Compound & Symmetry & Method & Remark & Result \\
\hline
NbFeSb (niobium iron antimonide) & F-43m & HSEsol & - & cell volume (Z = 4) 199.0 Å³ \\
Ba2CuF6 & I4/mmm & r²SCAN & - & cell volume (Z = 2) 267.6 Å³ \\
Hf2S8SnZr & I-42m & PET-MAD-S 1.6 (machine-learned potential) & - & volume of the conventional unit cell (Z = 2) 500.5 Å³ \\
orthorhombic kappa-gallium oxide & - & r²SCAN & - & unit cell volume (40 atoms) 406.0 Å³ \\
Co2GeZn & Cmmm & GGA-PBEsol & doubtful: it relaxed to a cell whose proportions differ from the given one's by over 8% & unit cell volume 91.30 Å³; number of atoms in the cell 8 \\
ordered Nb0.5Ta0.5 & Cmmm & GGA-PBE & - & unit-cell volume 72.96 Å³; number of atoms in the cell 4 \\
BiGeTe3 & R-3 & rVV10 & - & cell volume V (hexagonal axes) 1043 Å³; number of atoms in the cell 30; volume per atom 34.77 Å³ \\
Nb2W3Co4 & P-3m1 & HSE12s & - & conventional cell volume (Z = 1) 132.1 Å³ \\